With TM, we obtain for cubic ZrNi2 intermetallic (Fd-3m, No. 227) a cell volume V of 327.7 Å³ and a number of atoms in the cell of 24.